{"compound": "Ba8 O6 Si1", "space_group": "I4/mmm, No. 139", "method": "HSE06 hybrid DFT", "calculated least direct gap [eV]": 0.49}
{"compound": "delafossite LaCuO2", "space_group": "R-3m, No. 166", "method": "HSE06 hybrid DFT", "calculated least direct gap [eV]": 3.93, "calculated band gap with spin-orbit coupling [eV]": 3.81}